Calculated properties

CsNaLiAs (R3m) was studied in r2SCAN meta-GGA, where its cell volume V (hexagonal axes, 12 atoms) equals 393.8 Å³.